First-principles data

[the study of adsorption in HSE06 (starting from r2SCAN+rVV10's structures)] NiPSe (Pbcn), (100) surface, slab: large: ΔE_ads(CO) at the HSE06 level = 0.03 eV
[the study of adsorption in HSE06 (starting from r2SCAN+rVV10's structures)] AgRuF7 (P21/c), (100) surface: ΔE_ads(CO) at the HSE06 level = -0.05 eV
[the study of adsorption in HSE06 (starting from r2SCAN's structures)] InNaSb (0001) (P-3m1, #164): ΔE_ads(CO) at the HSE06 level = -0.08 eV
[the study of adsorption in HSE06 (starting from r2SCAN's structures)] Ge2Hf3 (2 1 1) (P4/mbm, #127): ΔE_ads(CO) at the HSE06 level = -2.476 eV